Simulation summary

1T-Gd2CCl2 (P-3m1) by SevenNet-l3i5+D3(BJ) (machine-learned potential) => unit-cell volume (Z = 1) 110.7 Å³
TiMnFeAl (No. 216) by DFT (r2SCAN) => unit-cell volume (Z = 4) 220.0 Å³, volume per atom 13.75 Å³
antifluorite Be2C by r²SCAN+rVV10 => unit-cell volume (Z = 4) 80.52 Å³
BiMgZnInO6 (Pna21) by DFT (r2SCAN) => unit-cell volume 495.2 Å³, number of atoms in the cell 40